Simulation summary

DFT-HSE06 predicts that Ta_i in sinoite (disilicon dinitride oxide) has a (4+/3+) CTL above the VBM of 0.09 eV, a (4+/3+) CTL below the CBM of 6.50 eV, a (3+/2+) CTL above the VBM of 1.95 eV and a (3+/2+) CTL below the CBM of 4.63 eV.
rVV10 gives orthorhombic Br1 Cl1 Lu1 O2 Sc1 (Pmm2) a lowest optical-branch frequency at the BZ center (negative for an imaginary mode) of 37.43 cm-1.
r2SCANh gives α-lithium iridate (C2/m) a shear modulus (isotropic average) of 73.6 GPa, a Young's modulus of a randomly oriented polycrystal of 188 GPa, an effective isotropic Poisson ratio of 0.276, an elastic constant C11 of 323 GPa, an elastic constant C12 of 119 GPa and an elastic constant C13 of 59.6 GPa.
TM gives IrPt (P4/nmm) an atomic volume of 15 Å3/atom.
r2SCAN+rVV10 gives triclinic Bi1 O3 Tl3 (P-1) an interlayer sliding barrier of 7.32 meV Å⁻².
DFT-r2SCAN gives tetragonal Fe1 Pd9 Ti2 (P4/mmm) an elastic constant C13 of 155.6 GPa, an elastic constant C33 of 261.3 GPa, an elastic constant C44 of 112.3 GPa, a highest spin moment of any atom of 3.669 μB, an isotropic Poisson ratio (VRH) of 0.308 and a speed of sound (longitudinal, polycrystalline) of 5.399 km s⁻¹.
DFT-r2SCAN predicts that Ti3Ru2Ag2 (I4/mmm) has a calculated bandgap of 0.0 eV.
r2SCAN+rVV10 gives trigonal Co1 Ga2 Se4 (P-3m1) a Co 3d partial density of states at the Fermi level per eV per Co atom of 0.51, a Ga 4s partial density of states at the Fermi level per eV per Ga atom of 0.009, a Ga 4p partial density of states at the Fermi level per eV per Ga atom of 0.029 and a Se 4p partial density of states at the Fermi level per eV per Se atom of 0.13.